Calculated properties

Q: What does PBEsol give for Ba$_2$InBiO$_6$ [Fm-3m]?
A: The unit-cell volume (Z = 4) is 602.9 Å³ and the volume per atom is 15.07 Å³.